With r2SCAN, we obtain for LiTl3F6 (space group Fm-3m) a phonon entropy Sph(50 K) of 75 J/(mol K), a phonon entropy Sph(100 K) of 165 J/(mol K), a phonon entropy Sph(200 K) of 294 J/(mol K), a phonon entropy Sph(298 K) of 383 J/(mol K), a phonon entropy Sph(600 K) of 549 J/(mol K) and a phonon entropy Sph(1000 K) of 675 J/(mol K).
Calculations on trigonal CoF6MgZn (space group P-31c) with r2SCAN+U yield a phonon entropy Sph(50 K) of 9.9 J/(mol K), a phonon entropy Sph(100 K) of 44.1 J/(mol K), a phonon entropy Sph(200 K) of 127.8 J/(mol K), a phonon entropy Sph(298 K) of 198.0 J/(mol K), a phonon entropy Sph(600 K) of 341.1 J/(mol K) and a phonon entropy Sph(1000 K) of 452.7 J/(mol K).
With r2SCAN, we obtain for orthorhombic AlCu (space group Pmma) a phonon entropy Sph(50 K) of 3.6 J/(mol K), a phonon entropy Sph(100 K) of 15.8 J/(mol K), a phonon entropy Sph(200 K) of 39.4 J/(mol K), a phonon entropy Sph(298 K) of 56.6 J/(mol K), a phonon entropy Sph(600 K) of 89.8 J/(mol K) and a phonon entropy Sph(1000 K) of 114.8 J/(mol K).
With r2SCAN+U, we obtain for monoclinic Cu2NiO5Si (space group C2/m) a phonon entropy Sph(50 K) of 9.0 J/(mol K), a phonon entropy Sph(100 K) of 37.8 J/(mol K), a phonon entropy Sph(200 K) of 103.5 J/(mol K), a phonon entropy Sph(298 K) of 162.0 J/(mol K), a phonon entropy Sph(600 K) of 291.6 J/(mol K) and a phonon entropy Sph(1000 K) of 398.7 J/(mol K).
With r2SCAN+rVV10, we obtain for SrLaAuTe3 (space group Pnma) a phonon entropy Sph(50 K) of 64.8 J/(mol K), a phonon entropy Sph(100 K) of 141.6 J/(mol K), a phonon entropy Sph(200 K) of 236.4 J/(mol K), a phonon entropy Sph(298 K) of 294.6 J/(mol K), a phonon entropy Sph(600 K) of 398.4 J/(mol K) and a phonon entropy Sph(1000 K) of 474.6 J/(mol K).
With r2SCAN+rVV10, we obtain for tetragonal AuCuIn2Te4 (space group I-4) a phonon entropy Sph(50 K) of 80.8 J/(mol K), a phonon entropy Sph(100 K) of 172.0 J/(mol K), a phonon entropy Sph(200 K) of 294.4 J/(mol K), a phonon entropy Sph(298 K) of 370.4 J/(mol K), a phonon entropy Sph(600 K) of 508.0 J/(mol K) and a phonon entropy Sph(1000 K) of 609.6 J/(mol K).
With r2SCAN+rVV10, we obtain for hexagonal NSbSr3 (space group P63/mmc) a phonon entropy Sph(50 K) of 29.5 J/(mol K), a phonon entropy Sph(100 K) of 76.5 J/(mol K), a phonon entropy Sph(200 K) of 143.5 J/(mol K), a phonon entropy Sph(298 K) of 188.5 J/(mol K), a phonon entropy Sph(600 K) of 272.0 J/(mol K) and a phonon entropy Sph(1000 K) of 335.0 J/(mol K).
Calculations on orthorhombic CoCr2S3Se (space group Imm2) with r2SCAN yield a phonon entropy Sph(50 K) of 9.8 J/(mol K), a phonon entropy Sph(100 K) of 44.1 J/(mol K), a phonon entropy Sph(200 K) of 120.4 J/(mol K), a phonon entropy Sph(298 K) of 179.2 J/(mol K), a phonon entropy Sph(600 K) of 293.3 J/(mol K) and a phonon entropy Sph(1000 K) of 381.5 J/(mol K).